Calculated properties

r2SCAN and r2SCAN+rVV10 run on C24H20BCs [I-42m] finished: largest linear electro-optic coefficient = 0.67 pm/V, largest product of the cubed refractive index and the Pockels coefficient = 2.95 pm/V, maximum n³r/ε with ε along the applied field = 1.02 pm/V
r2SCAN and r2SCAN+rVV10 run on Ba2SnS4 [Ama2] finished: largest linear electro-optic coefficient = 3.62 pm/V, largest product of the cubed refractive index and the Pockels coefficient = 36.6 pm/V, maximum n³r/ε with ε along the applied field = 3.45 pm/V
DFT (r2SCAN) run on Pb3ZrTi2O9 [Cm] finished: largest linear electro-optic coefficient = 39.1 pm/V, largest product of the cubed refractive index and the Pockels coefficient = 551 pm/V, maximum n³r/ε with ε along the applied field = 8.12 pm/V
DFT (r2SCAN) run on GeTa2O6 [Cc] finished: largest linear electro-optic coefficient = 12.1 pm/V, largest product of the cubed refractive index and the Pockels coefficient = 162 pm/V, maximum n³r/ε with ε along the applied field = 3.91 pm/V
DFT (r2SCAN) run on Cs3Ta(O2)4 [I-42m] finished: largest linear electro-optic coefficient = 1.56 pm/V, largest product of the cubed refractive index and the Pockels coefficient = 7.09 pm/V, maximum n³r/ε with ε along the applied field = 0.74 pm/V
r2SCAN and r2SCAN+rVV10 run on 2H-MoSeS finished: largest linear electro-optic coefficient = 5.17 pm/V, largest product of the cubed refractive index and the Pockels coefficient = 82.9 pm/V, maximum n³r/ε with ε along the applied field = 12.9 pm/V
DFT (r2SCAN) run on Zn3In2O6 [R3m] finished: largest linear electro-optic coefficient = 7.04 pm/V, largest product of the cubed refractive index and the Pockels coefficient = 65.1 pm/V, maximum n³r/ε with ε along the applied field = 3.50 pm/V
r2SCAN and r2SCAN+rVV10 run on Ca4GeSe5 [I4] finished: largest linear electro-optic coefficient = 12.0 pm/V, largest product of the cubed refractive index and the Pockels coefficient = 197 pm/V, maximum n³r/ε with ε along the applied field = 15.5 pm/V